Computed values

Task: estimate the r2SCAN+U result for MnScO3 (space group No. 185) (at 300 K).
Answer: frequency at which the normalised accumulated lattice thermal conductivity for 100 nm crystallites reaches 50% 110 cm^-1 and frequency at which the normalised accumulated lattice thermal conductivity for 100 nm crystallites reaches 90% 253 cm^-1